rVV10 gives RhPoAt (C2/m, #12) a conventional cell volume (12 atoms) of 365.9 Å³.
r2SCAN+D4 predicts that α-MoSi₂ has a unit cell volume (Z = 2) of 79.44 Å³.